Calculated properties

r²SCAN gives tetragonal LiBeAs (space group P4/nmm, tetragonal) a conventional cell volume (Z = 2) of 86.52 Å³.

r²SCAN predicts that orthorhombic Hf2TaWC4 (space group Cmmm, orthorhombic) has a cell volume (Z = 2) of 183.5 Å³ and a volume per atom of 11.47 Å³.

GGA-PBE predicts that cubic Ta4Co7Si6 (space group Im-3m, cubic) has a volume of the conventional unit cell of 434.2 Å³ and a number of formula units Z of 2.

PET-OMat-S (machine-learned potential) gives orthorhombic AuCuSn2 (space group Pmma, orthorhombic) a unit cell volume of 174.4 Å³, a number of atoms in the cell of 8 and a volume per atom of 21.79 Å³.

GGA-PBEsol gives HfNiPtBe3 (space group P213) a cell volume of 268.8 Å³ and a number of formula units Z of 4.

MACE-MPA-0 (machine-learned potential) gives MoWO5 (space group I4mm) a cell volume V (Z = 2) of 263.9 Å³.

GGA-PBEsol gives orthorhombic LiMgLa2Ir2Si4 (space group C222, orthorhombic) a volume of the unit cell (20 atoms) of 355.8 Å³.

HSE predicts that orthorhombic CdZn3Se3Te (space group Pmm2, orthorhombic) has a unit cell volume of 207.9 Å³, a number of formula units Z of 1 and a volume per atom of 25.98 Å³.